First-principles data

[r2SCAN] Hf4ZrGa (C2/m): nearest-neighbour Hf–Ga distance = 2.96 Å, shortest Hf–Hf bond length = 2.98 Å, nearest-neighbour Hf–Zr distance = 3.06 Å